Simulation summary

## hexagonal Ga₂La [P6/mmm], Ga and La on each other's sites, charge: 0
r²SCAN results
remark: ends as another defect, in which an exchanged atom lies far from the site that it was given
formation energy of a close antisite pair: 4.51 eV

## monoclinic V₃Ag₂TeS₆ [Pm], Ag and Te on each other's sites, charge: 0
r²SCAN results
formation energy of a close antisite pair: 1.11 eV

## rhombohedral CuPt₃Sc₄ [R3̄m], Cu and Pt on each other's sites, charge: 0
r²SCAN results
formation energy of a close antisite pair: 0.06 eV

## orthorhombic Sn₂Al₂Sr₃ [Immm], Al and Sn on each other's sites, charge: 0
r²SCAN results
formation energy of a close antisite pair: 0.68 eV